Task: estimate the DFT-HSE06 result for CuBaF4 in Cmcm, no. 63.
Answer: unit cell volume (24 atoms) 350.4 Å³ and volume per atom 14.60 Å³

Task: estimate the MS-B86bl result for YSc3O6 in R-3.
Answer: volume of the conventional unit cell (hexagonal axes, Z = 3) 407.1 Å³

Task: estimate the r²SCAN+D4 result for LiGeI3 in P3m1, no. 156.
Answer: cell volume (5 atoms) 171.8 Å³

Q: What does PET-OMat-S (machine-learned potential) give for MnGa2Se4 in I-4?
A: The conventional cell volume (Z = 2) is 361.2 Å³.

Q: What does PET-OMat-S (machine-learned potential) give for Au2Pd in R-3m, no. 166?
A: The cell volume (hexagonal axes, 18 atoms) is 306.7 Å³ and the volume per atom is 17.04 Å³.

Q: What does DFT-PBEsol give for CuPt-type AlInP2?
A: The unit cell volume (hexagonal axes, 12 atoms) is 273.2 Å³.

Q: What does DFT-PBEsol give for Ba2Si3Ge in C222, no. 21?
A: The unit-cell volume (24 atoms) is 611.9 Å³.

Task: estimate the DFT-r2SCAN result for Ag2Th in P6/mmm, no. 191.
Answer: unit cell volume (3 atoms) 68.63 Å³

Q: What does DFT-PBE give for Co7Fe in Cmm2, no. 35?
A: The unit cell volume (16 atoms) is 174.9 Å³ and the volume per atom is 10.93 Å³.

Task: estimate the DFT-PBE result for tetragonal strontium carbide.
Answer: unit-cell volume 116.1 Å³ and number of formula units Z 2

Q: What does DFT-r2SCAN give for Ru7MnTa4Hf4 in P-43m, no. 215?
A: The unit-cell volume is 256.6 Å³, the number of atoms in the cell is 16 and the volume per atom is 16.04 Å³.

Q: What does PBE+D3(BJ) give for W4S5Se3 in P3m1, no. 156?
A: The cell volume V is 219.6 Å³ and the number of atoms in the cell is 12.

Task: estimate the DFT-PBEsol result for silver(III) oxide (Ag2O3) in Fdd2, no. 43.
Answer: conventional cell volume (40 atoms) 495.2 Å³ and volume per atom 12.38 Å³

Q: What does DFT-PBEsol give for Al5Co4Nb2Ti in Pm, no. 6?
A: The conventional cell volume is 162.3 Å³ and the number of formula units Z is 1.

Q: What does DFT-r2SCAN give for ScInCdAl in Pmmm?
A: The unit cell volume (4 atoms) is 80.86 Å³.

Task: estimate the PET-MAD-S 1.6 (machine-learned potential) result for Y3Sc5N8 in R-3m, no. 166.
Answer: unit cell volume (hexagonal axes, 48 atoms) 602.0 Å³